Simulation summary

Q: What does r2SCAN give for Pd₂InF₈ (space group C2/m, no. 12) (under uniaxial strain of +0.5% in the [010] direction)?
A: The D(E) averaged from about 0.4 eV below to about 0.4 eV above EF is 0.223 states/eV per atom, the E(ε) − E(0) is 0.083 meV/atom and the uniaxial stress (+ tensile, − compressive) is 0.622 GPa.

Task: estimate the r2SCAN with hybrid band edges result for the amorphous Si₀.₆Sc₀.₄O₁.₈–4H-SiC interface (remark: a learned potential made the glass; this method failed a lab check: barrier for electrons).
Answer: barrier height for electrons going from 4H-SiC to Si₀.₆Sc₀.₄O₁.₈ 2.017 eV